Simulation summary

r²SCAN shifted to the HSE06 gap gives triclinic In(SeO3)(OH) (space group P-1) a long-wavelength limit of the optical refractive index n∞ of 1.81, a high-frequency dielectric constant ε∞ of 3.29, an index of refraction n for 589 nm light of 1.84, a birefringence in the long-wavelength limit of 0.076, a birefringence at a wavelength of 589 nm of 0.082 and an Abbe number Vd of 37.
DFT-r2SCAN predicts that cubic Ni21Si2B6 (space group Fm-3m) has an unscreened plasma frequency of 3.10 eV, an RMS Fermi velocity of 2.63 ×10⁵ m/s, a ρλ of 14.9 ×10⁻¹⁶ Ω m² and a spin polarization of the current of 10 %.
DFT-r2SCAN gives tetragonal LaMg4Pd2 (space group P42/mnm) a ΔHf of -0.53 eV/atom.
DFT-r2SCAN gives ZnInHfN3 (space group R3m) a mass per unit volume of 8.41 g/cm^3, a ΔE vs. competing phases of 59 meV/atom and an E_coh per atom of 4.86 eV/atom.
SCAN+rVV10 predicts that ScPt5Sb (space group P4/mmm) (at 4.5 GPa) has a density of states within about 0.2 eV of the Fermi energy of 0.176 states/eV per atom.
DFT-r2SCAN predicts that orthorhombic Cr3Ni3Rh2 (space group Immm) has a stiffness matrix element C44 of 143 GPa, a stiffness matrix element C55 of 135 GPa and a stiffness matrix element C66 of 156 GPa.
r²SCAN+rVV10 gives Pnma GdAlO3(100) on P42/nmc ZrO2(100) a work of separation per unit area of 2.20 J/m2, a minimum distance across the interface d_min of 2.14 Å and a dipole potential step across the interface of -0.22 eV.
PET-OMAD-S (machine-learned potential) predicts that orthorhombic AuGaSTe (space group I212121) has a lowest optical phonon frequency at Γ (imaginary shown as negative) of -28.69 cm-1.